- orthorhombic MnTe (space group Cmc2₁, no. 36): MACE-MPA-0+D3(BJ) (machine-learned potential) (remark: doubtful) volume of the conventional unit cell (8 atoms) 251.5 Å³
- Ruddlesden–Popper Zr₂Ba₃O₇: HSE06 unit cell volume (24 atoms) 382.8 Å³
- Ni5CuZn3 (space group I4mm): r2SCAN volume of the unit cell 203.2 Å³, number of atoms in the cell 18
- tetragonal CdK₂H₄ (space group I4/mmm, no. 139): LAK volume of the conventional unit cell 234.9 Å³, number of atoms in the cell 14
- monoclinic HgAg₂SiSTe₃ (space group Cm, no. 8): r2SCAN unit-cell volume (Z = 2) 469.8 Å³
- cubic Zn₄P₆N₁₂O (space group I4̄3m, no. 217): LDA conventional cell volume (46 atoms) 504.8 Å³
- monoclinic AgSrO₂ (space group C2/m, no. 12): LDA conventional cell volume 234.3 Å³, number of formula units Z 4
- hexagonal MoTiN₂ (space group P6₃/mmc, no. 194): r2SCAN unit-cell volume (Z = 2) 78.48 Å³
- Pd2Ni (space group I4/mmm): HSE06 volume of the unit cell (6 atoms) 83.86 Å³
- monoclinic AlNaSi₃O₈ (space group P2, no. 3): r2SCAN cell volume 182.1 Å³, number of formula units Z 1
- monoclinic ordered NbSe₀.₅S₁.₅ (space group Pm, no. 6): r²SCAN+rVV10 unit cell volume (6 atoms) 123.0 Å³
- hexagonal SnCdCa (space group P6₃/mmc, no. 194): SG4 volume of the conventional unit cell 153.5 Å³, number of formula units Z 2